formula & space group & functional & result \\
\hline
La2PuN4 & Pbam & r2SCAN meta-GGA & electron DOS effective mass 6.4 mₑ; effective density of states in the conduction band at 300 K 4.1e+20 per cm³; ΔE to next CB (same spin) 0.00 eV; effective mass (holes) 11 mₑ; valence-band density-of-states effective mass 18 mₑ; effective density of states at the valence band edge at 300 K 1.9e+21 per cm³ \\
K$_{2}$Cu$_{2}$SeS & Amm2 & r²SCAN+rVV10 & electron DOS effective mass 0.63 mₑ; effective density of states in the conduction band at 300 K 1.3e+19 per cm³; spacing of the two lowest CBs 0.31 eV; effective mass (holes) 0.63 mₑ; valence-band density-of-states effective mass 2.4 mₑ; effective density of states at the valence band edge at 300 K 9.2e+19 per cm³ \\
Na$_{4}$CuPd$_{3}$O$_{8}$ & C2/m & r2SCAN meta-GGA & electron DOS effective mass 4.0 mₑ; effective density of states in the conduction band at 300 K 2e+20 per cm³; ΔE to next CB (same spin) 0.00 eV; effective mass (holes) 3.1 mₑ; valence-band density-of-states effective mass 4.1 mₑ; effective density of states at the valence band edge at 300 K 2e+20 per cm³ \\
PdGaF5 & Immm & r2SCAN meta-GGA & electron DOS effective mass 14 mₑ; effective density of states in the conduction band at 300 K 1.3e+21 per cm³; ΔE to next CB (same spin) 0.41 eV; effective mass (holes) 2.3 mₑ; valence-band density-of-states effective mass 2.4 mₑ; effective density of states at the valence band edge at 300 K 9e+19 per cm³ \\
Cu2ZnSiSe3S & Cm & r2SCAN meta-GGA & electron DOS effective mass 0.16 mₑ; effective density of states in the conduction band at 300 K 1.6e+18 per cm³; spacing of the two lowest CBs 0.86 eV; effective mass (holes) 0.78 mₑ; valence-band density-of-states effective mass 1.3 mₑ; effective density of states at the valence band edge at 300 K 3.8e+19 per cm³ \\
(H$_{3}$O)Cl·5H$_{2}$O & Pbcm & r²SCAN+rVV10 & electron DOS effective mass 0.49 mₑ; effective density of states in the conduction band at 300 K 8.6e+18 per cm³; spacing of the two lowest CBs 0.30 eV; effective mass (holes) 12 mₑ; valence-band density-of-states effective mass 16 mₑ; effective density of states at the valence band edge at 300 K 1.6e+21 per cm³ \\
K$_{3}$In$_{3}$SnS$_{8}$ & R$\bar{3}$m & r²SCAN+rVV10 & electron DOS effective mass 0.47 mₑ; effective density of states in the conduction band at 300 K 8.1e+18 per cm³; spacing of the two lowest CBs 0.81 eV; effective mass (holes) 0.94 mₑ; valence-band density-of-states effective mass 6.1 mₑ; effective density of states at the valence band edge at 300 K 3.8e+20 per cm³ \\
Cs$_{2}$RbPaSe$_{4}$ & P2/m & r²SCAN+rVV10 & electron DOS effective mass 13 mₑ; effective density of states in the conduction band at 300 K 1.2e+21 per cm³; spacing of the two lowest CBs 0.00 eV; effective mass (holes) 1.1 mₑ; valence-band density-of-states effective mass 1.1 mₑ; effective density of states at the valence band edge at 300 K 2.8e+19 per cm³ \\